{"compound": "NiPt₃", "space_group": "P4/nmm", "method": "DFT (PBEsol)", "volume of the conventional unit cell [Å³]": 111.2, "number of formula units Z": 2}
{"compound": "AgS₆Sb₂Ta", "space_group": "Cc", "method": "r2SCAN+rVV10", "volume of the conventional unit cell (Z = 8) [Å³]": 1862}
{"compound": "fergusonite LaNbO₄", "method": "revPBE", "volume of the conventional unit cell (24 atoms) [Å³]": 354.7}
{"compound": "Ni₂Ti", "space_group": "Cmcm", "method": "DFT (r2SCAN)", "volume of the conventional unit cell [Å³]": 145.3, "number of formula units Z": 4}
{"compound": "Se₂Zr", "space_group": "R3̄m", "method": "HSE06+D3", "volume of the conventional unit cell (hexagonal axes, Z = 3) [Å³]": 240.4}
{"compound": "Fe₂Ge₆Mn₄Pr", "space_group": "Cmm2", "method": "DFT (PBE)", "volume of the conventional unit cell [Å³]": 384.0, "number of formula units Z": 2}
{"compound": "Ru₅Si₄Zn", "space_group": "P4/mmm", "method": "DFT (r2SCAN)", "volume of the conventional unit cell (Z = 1) [Å³]": 125.6}
{"compound": "wurtzite GaN", "space_group": "P63mc", "method": "GFN1-xTB (tight binding)", "volume of the conventional unit cell (4 atoms) [Å³]": 51.83}
{"compound": "cubic Laves phase Co₂Sc", "method": "rVV10", "volume of the conventional unit cell (24 atoms) [Å³]": 329.8, "volume per atom [Å³]": 13.74}
{"compound": "Al₄Ga₄Mg₅", "space_group": "I4/m", "method": "SevenNet-l3i5 (machine-learned potential)", "volume of the conventional unit cell (26 atoms) [Å³]": 504.5}
{"compound": "Hf12TlPbGe4C6", "space_group": "P3", "method": "DFT (r2SCAN)", "volume of the conventional unit cell (24 atoms) [Å³]": 397.2}
{"compound": "AgCo₃NbTa", "space_group": "R3m", "method": "DFT (r2SCAN)", "remark": "doubtful: the cells may be in different spin or electronic states, so their differences needn't come from the stated change", "volume of the conventional unit cell (hexagonal axes, Z = 3) [Å³]": 245.8, "volume per atom [Å³]": 13.66}